Simulation summary

Compound	Space group	Theory	Result
Sr2BN2Cl	R-3m	DFT (PBEsol)	unit cell volume (hexagonal axes, 18 atoms) 362.6 Å³
LiNiRhO4	Imma	PBE+U	unit cell volume 302.1 Å³; number of atoms in the cell 28
Sc3CrO6	R-3	HSE06 hybrid DFT	unit cell volume (hexagonal axes, 60 atoms) 678.0 Å³; volume per atom 11.30 Å³
Sc2PdCuAl4	Amm2	DFT (PBEsol)	unit cell volume (Z = 2) 264.3 Å³; volume per atom 16.52 Å³